DFT results

formula	space group	functional	hydrostatic bulk modulus [GPa]
GeO	Pca21	r2SCAN+rVV10	21.4
BaAu2VSe4	I222, no. 23	r2SCAN+rVV10	27.9
La2Ir3AuAs4	P-4m2, no. 115	r2SCAN	144
Zr9Ir7In14	Fm-3m, no. 225	r2SCAN	116
Sc3SiSe	P21/m, no. 11	r2SCAN	71.2
Sc7Ru2Se2	Imm2	r2SCAN	88.0
ZrTi6Sn6	P6/mmm, no. 191	r2SCAN	98.5